MnAsO4 (space group #14) by r2SCAN+U -> G 46 GPa, modulus of elasticity in tension 114 GPa
Ti3In2Ga (space group Cmmm) by r2SCAN -> G 63.2 GPa, modulus of elasticity in tension 157 GPa, transverse contraction ratio 0.24, calculated density 6.85 g/cm^3, incompressibility K 99.7 GPa, universal elastic anisotropy index 0.76